First-principles data

Compound; Space group; System; Theory; Remark; Result; observed
GdSnC; P4/nmm; lattice fixed to that of GdSnO; optB86b-vdW+U; -; "density of electronic states g(E) within roughly 0.2 eV on either side of the Fermi level 0.611 states/eV per atom; largest local spin magnetic moment μ_spin 6.853 μ_B"; -
Zr3PdZn3; Imm2; -; DFT-r2SCAN; -; "second-order elastic constant C11 140 GPa; second-order elastic constant C12 86.9 GPa; second-order elastic constant C13 79.2 GPa; second-order elastic constant C22 182 GPa; second-order elastic constant C23 99.4 GPa; second-order elastic constant C33 201 GPa"; -
ordered Cs1.5Li1.5As; R-3m; Sn at the As position, 1-in-8 replacement; DFT-PBEsol; -; "total spin moment ms of the cell 1 μ_B; largest local spin magnetic moment μ_spin 0.252 μ_B"; -
RbIO2F2; Pca21; -; DFT-r2SCAN; -; "ω_max 858 cm^-1; ωLO,max at Γ 858 cm^-1; phonon band center 257 cm^-1; first-moment Debye temperature 494 K; largest phonon band gap 256 cm^-1; E_ZPE 47.9 meV per atom"; -
V8Ga4CN3; P-3m1; -; DFT-r2SCAN; -; "occupation n_3d per V atom 3.8; barycentre of the filled part of the V 3d band referenced to the Fermi energy -2.62 eV; occupation n_4s per Ga atom 1.1; barycentre of the filled part of the Ga 4s band referenced to the Fermi energy -6.84 eV; occupation n_4p per Ga atom 2.3; barycentre of the filled part of the Ga 4p band referenced to the Fermi energy -3.70 eV"; -
Sc2Zn16In; R3m; -; DFT-r2SCAN; -; "occupation n_5p per In atom 3.6; barycentre of the filled part of the In 5p band referenced to the Fermi energy -3.79 eV"; -
CaRhO6Br; P312; -; DFT-PBEsol; -; Debye temperature derived from elastic moduli 487.6 K; -
trirutile zinc antimonate (100) covered by face-centered cubic gold(100); -; -; r2SCAN+rVV10; this method failed a lab check: work of separation; work of separation 0.869 J/m2; -
FeBO3; P63/mmc; -; r2SCAN+U; -; "energy above the ground-state hull 148 meV per atom; ρ 3.31 g/cm3"; FeBO3 (trigonal, R-3c): density 4.28 g/cm³ (298 K, X-ray density)
ZnIn2S4; P63mc; sheet, 2 layers; DFT (LDA); -; energy of cleavage 0.56 J/m2; -
ZnInAlS4; I-4; -; DFT-r2SCAN; -; "energy above the ground-state hull 9 meV per atom; cohesive energy per atom 3.76 eV per atom; ρ 3.55 g/cm3"; -
NbVCu; P21/m; -; DFT-r2SCAN; metallic, and in good metals electrons carry most of the heat; "Pugh's ratio B/G 2.77; vl 5.50 km s⁻¹; sound velocity vT (shear mode) 2.72 km s⁻¹; average elastic wave velocity vm 3.05 km s⁻¹; Debye temperature 373 K; lower limit of lattice thermal conductivity 1.0 W m⁻¹ K⁻¹"; -
ordered In1.5Ga0.5O3; Ia-3; -; DFT-r2SCAN; -; specific heat c at T = 300 K 0.390 J/g·K; -
NbV14W; Cmmm; -; DFT-r2SCAN; -; DOS at EF 1.14 per eV per atom; -
CaCuF4; I4/mcm; -; DFT-r2SCAN; -; theoretical bandgap energy 2.34 eV; -
Ag4HgGe2S7; Cc; Tb at the Hg position, in the growth environment that most promotes this defect; r2SCAN with HSE06 band edges; -; "E_form at the VBM (q = +1) -0.18 eV; E_form at the VBM (q = 0) 1.43 eV; E_form at the VBM (q = -1) 3.10 eV"; -
InAlVF6; P312; -; r2SCAN+U and HSE06; -; "high-frequency dielectric constant 2.37; lattice contribution to the permittivity ε_latt 8.31; refractive index (RI) 1.54; birefringence 0.001; reflectance in the transparent region below the gap 0.045; electronic polarisability 10.6 Å³ per formula unit"; -
La3B4; Immm; -; DFT-r2SCAN; -; log-log slope of magnetic moment versus volume -2.78; -
Sc2Co3Ir; R-3m; -; revTPSS; -; density of electronic states g(E) within roughly 0.4 eV on either side of the Fermi level 1.234 states/eV per atom; -
CsRb2SbCl6; R3; -; r2SCAN+rVV10; -; formation energy -1.82 eV per atom; -
Ag2CdSnS4; I-42m; -; DFT-r2SCAN; -; ΔE for the lowest-energy site swap of two unlike atoms 0.21 eV; -
MgZn2S3; Cmc21; -; AMSET without the carriers' screening of phonons (r2SCAN's bands fitted to HSE06's, with spin-orbit coupling); -; "relative contribution of polar optical phonons to hole scattering in the pure crystal at 600 K 95 %; ratio of the maximum p-type power factor along the best axis to the worst-axis power factor at the same carrier concentration (AMSET, 600 K) 1.2; doping-optimised p-type AMSET power factor along the most favourable axis at 600 K 11.4 μW/(cm K²); AMSET electrical conductivity at 600 K for a hole concentration of 10¹⁹ cm⁻³ 6 S/cm; hole drift mobility μ computed using AMSET at a carrier density of 10¹⁹ cm⁻³ and 600 K 4 cm² V⁻¹ s⁻¹"; -
SrBi2O4; C2/m; Pb on Bi's site, site 4i at 0.42 0 0.73, in the growth that favours it most; r2SCAN+rVV10 with HSE06 band edges; -; "E_form at the VBM (q = +1) -0.19 eV; E_form at the VBM (q = 0) 1.00 eV; E_form at the VBM (q = -1) 2.21 eV"; -
Y2Pd3AuAl4; P-4m2; -; DFT-r2SCAN; -; "ε2^inter(3 eV) 4.6; ε2^inter(5 eV) 7.2"; -
TlBiP2S7; P21/c; -; DFT-r2SCAN; -; "average Bader charge of Tl 0.71 e; average Bader charge of Bi 1.47 e; average Bader charge of P 1.58 e; average Bader charge of S -0.76 e"; -
Ba2Ni(OH)6; P21/c; -; r2SCAN+U shifted to the HSE06 gap; -; "long-wavelength refractive index 1.73; high-frequency dielectric constant 2.99; n(589 nm) 1.75; optical anisotropy Δn in the long-wavelength limit 0.008; 589 nm birefringence 0.008; Abbe number Vd 52"; -
ordered Cd0.2Zn0.8Se; I-4m2; -; r2SCAN + SOC; -; "intrinsic Saa(900 K) -613 μV/K; Sc (undoped, 900 K) -725 μV/K"; -
Y3Mg3Pt2Ag; P-62m; -; DFT-r2SCAN; -; "plasma frequency ωp 3.74 eV; square root of the mean-square Fermi velocity 3.95 ×10⁵ m/s; bulk resistivity × electron mean free path 15.5 ×10⁻¹⁶ Ω m²; minimum plasma frequency 2.97 eV; largest principal plasma frequency 4.93 eV; electrical resistivity times electron mean free path (ρ·λ) for transport along the best axis 8.81 ×10⁻¹⁶ Ω m²"; -
MgIn12Bi6; R-3m; -; r2SCAN+rVV10; -; "L* (CIELAB colour) 90; a* value 0.00; colour coordinate b* 2; colour coordinate C* (CIELAB) 2"; -
rock-salt KF; -; -; DFT-PBEsol; -; net spin moment 0.00 μB per atom; -
V14CrIr; Cmmm; -; DFT-r2SCAN; -; "magnetic polarization J 0.035 T; spin polarisation P(EF) 9 %"; -
Ge3Se7; C2; -; r2SCAN+rVV10; -; formation energy -0.26 eV per atom; -